Compound	Symmetry	Functional	Remark	Result
CaInN	#129	HSE06 hybrid DFT	-	cell volume 109.7 Å³; number of formula units Z 2
Mg2Cd4TeSSe4	C2/m	PET-MAD-S 1.6 (machine-learned potential)	-	cell volume 543.0 Å³; number of formula units Z 2
Be3CdO4	#121	DFT (PBE)	-	cell volume (Z = 2) 143.3 Å³
Al6P5As	#115	GFN1-xTB (tight binding)	-	cell volume (12 atoms) 257.6 Å³
In3GaAl3Sb7	#160	r2SCAN meta-GGA	-	cell volume (hexagonal axes, Z = 3) 1334 Å³
Y3CBi	#221	r2SCAN meta-GGA	-	cell volume (5 atoms) 118.8 Å³
ZrTi2	#191	r2SCAN meta-GGA	-	cell volume (Z = 1) 58.89 Å³; volume per atom 19.63 Å³
Hg3Ag3P2	#47	SevenNet-0 (machine-learned potential)	-	cell volume 213.8 Å³; number of formula units Z 1
GaAl2N3	#8	PET-OMAD-S (machine-learned potential)	-	cell volume (24 atoms) 258.5 Å³; volume per atom 10.77 Å³
ScCuGa2	#63	PET-OMAD-S (machine-learned potential)	-	cell volume (16 atoms) 249.1 Å³; volume per atom 15.57 Å³
beta-K2SO4-type Tl2SeO4	-	RPBE	it relaxed far from the starting structure	cell volume 791.6 Å³; number of formula units Z 4; volume per atom 28.27 Å³
half-Heusler LiZnAs	#216	PET-MAD-S 1.6+D3(BJ) (machine-learned potential)	-	cell volume 200.2 Å³; number of atoms in the cell 12; volume per atom 16.69 Å³
Al3OF7	#5	r2SCAN meta-GGA	-	cell volume (Z = 4) 421.5 Å³; volume per atom 9.580 Å³
Nb2MoNi	#123	r2SCAN meta-GGA	-	cell volume 62.11 Å³; number of formula units Z 1
ZrTaGe2	#47	PET-OMAD-S (machine-learned potential)	-	cell volume (Z = 1) 70.10 Å³
Y2CBr2	#156	r2SCAN+rVV10	-	cell volume 236.1 Å³; number of atoms in the cell 10; volume per atom 23.61 Å³
double perovskite Ba2CdWO6	Fm-3m	DFT (PBEsol)	-	cell volume 578.9 Å³; number of atoms in the cell 40
Ti8Mn3Ag	#123	HSE12s	-	cell volume 183.1 Å³; number of formula units Z 1
Sr2PdAg	#123	DFT-LDA	-	cell volume 100.7 Å³; number of formula units Z 1; volume per atom 25.17 Å³
ordered Hg0.2Mg0.8S0.2Te0.8	#160	PET-MAD-S 1.6 (machine-learned potential)	-	cell volume (hexagonal axes, 30 atoms) 951.3 Å³
Mn2SeTe	P4/mmm	MACE-MPA-0 (machine-learned potential)	not the ground state	cell volume 88.38 Å³; number of formula units Z 1
AlSiO3	P-31m	PET-MAD-S 1.6 (machine-learned potential)	-	cell volume (10 atoms) 107.2 Å³; volume per atom 10.72 Å³
ZnAlGaSe4	#82	r2SCAN meta-GGA	-	cell volume (Z = 2) 339.2 Å³; volume per atom 24.23 Å³
TiPd7	#225	r2SCAN meta-GGA	-	cell volume (32 atoms) 475.8 Å³